First-principles data

PBE0 run on α-Al₂O₃, complex formed by Hf at the Al position and Zr at the Al position (remark: some electrons of Hf_Al–Zr_Al(-3) may be the host's own; some electrons of Hf_Al(-2) may be the host's own) finished: binding energy of the complex (Hf_Al′′ + Zr_Al′ ⇌ (Hf_Al-Zr_Al)′′′, energy cost of separating the pair) = 1.82 eV
HSE06 hybrid DFT run on monoclinic HfO₂ (space group P2₁/c), complex formed by Si at the Hf position and F at an interstitial site (remark: the host may rearrange around Si_Hf–F_i(0); Si_Hf–F_i can rearrange into a lower defect; the host may rearrange around F_i(0); F_i can rearrange into a lower defect) finished: binding energy of the complex (Si_Hf× + Fᵢ× ⇌ (Si_Hf-Fᵢ)×, energy cost of separating the pair) = 0.90 eV
HSE06 hybrid DFT run on c-Si, complex formed by Al at a substitutional site and a Si interstitial (remark: Al_Si–Si_i(+1) has rearranged away from the named sites) finished: binding energy of the complex (Al_Si′ + Siᵢ•• ⇌ (Al_Si-Siᵢ)•, energy cost of separating the pair) = 1.89 eV
PBE0 run on monoclinic ZrO₂, complex formed by Ge at the Zr position and N at the O position finished: binding energy of the complex (Ge_Zr× + N_O•••• ⇌ (Ge_Zr-N_O)••••, energy cost of separating the pair) = 1.67 eV, binding energy of the complex (Ge_Zr× + N_O• ⇌ (Ge_Zr-N_O)•, energy cost of separating the pair) = 1.30 eV, binding energy of the complex (Ge_Zr× + N_O′ ⇌ (Ge_Zr-N_O)′, energy cost of separating the pair) = 0.42 eV, binding energy of the complex (Ge_Zr′′ + N_O′ ⇌ (Ge_Zr-N_O)′′′, energy cost of separating the pair) = -0.60 eV